{"compound": "PbSb2Te4(10-14) surface", "space_group": "R-3m", "system": "outermost layer half a plane of Pb, subsurface Te", "method": "r²SCAN+rVV10", "surface energy [J/m²]": 0.4}
{"compound": "Nb4CoSi", "space_group": "P4/mcc", "system": "(100) surface, ending in half a plane of Si over Nb", "method": "r2SCAN", "surface energy [J/m²]": 2.8}